Cs3Pu2Cl8 (P-1) by r2SCAN+U -> computed band gap 0.27 eV
Ba4SrHf5O15 (R-3m) by r2SCAN meta-GGA -> computed band gap 4.22 eV
orthorhombic VIr, -1.2% uniaxial strain along [010] by MS2 -> computed band gap 0.00 eV
InGaNAs (010) surface (#8), 3.7 Å film by HSE06 hybrid DFT -> computed band gap 2.30 eV
MgPbZnSnTe4 (#10) by r2SCAN meta-GGA -> computed band gap 0.00 eV
Ru2TaAl intermetallic (#123) by r2SCAN meta-GGA -> computed band gap 0.00 eV
Hf3SiO8 (#71) by HSE06@PBE -> computed band gap 4.61 eV
CaPtZn3 intermetallic (#63) by HSE06 hybrid DFT -> computed band gap 0.00 eV
barium titanium sulfide Ba3TiS5 (#140) by HSE06 hybrid DFT -> computed band gap 2.21 eV
BeICl (#12) by r2SCAN+rVV10 -> computed band gap 5.18 eV
YCuAu intermetallic (#187) by r2SCAN meta-GGA -> computed band gap 0.00 eV
Ce6BO6N3 (#4) by HSE06 hybrid DFT -> computed band gap 0.43 eV
antifluorite Rb2O by GW (G₀W₀@r2SCAN) -> computed band gap 3.13 eV
barium sodium aluminum fluoride BaNaAlF6 (#149), at 1.5 GPa by DSH -> computed band gap 13.07 eV
indium gallium chloride In2GaCl3 (#2) by HSE06 hybrid DFT -> computed band gap 1.62 eV
K2Pt(OH)6 (P-3) by HSE06 hybrid DFT -> computed band gap 4.54 eV
Sr2SeO5 (#62), no spin by r2SCAN meta-GGA -> computed band gap 1.38 eV
Zr4C2SbP (P-6m2) by HISS -> computed band gap 0.00 eV
C12H5Cl5 (#2) by HSE06 hybrid DFT -> computed band gap 4.36 eV
MnPt12In3 intermetallic (#229) by r2SCAN meta-GGA -> computed band gap 0.00 eV
magnesium sulfide MgS (#216) by r2SCAN+rVV10 -> computed band gap 4.11 eV
Mg4P6N12S (#217) by HSE06 hybrid DFT -> computed band gap 6.35 eV
MoO3 (P212121) by HSE06 hybrid DFT -> computed band gap 3.84 eV [observed: MoO3 (Pnma): band gap 2.9 eV (crystalline)]
GePSe (C2/m) by HSE06+D3(BJ) -> computed band gap 1.24 eV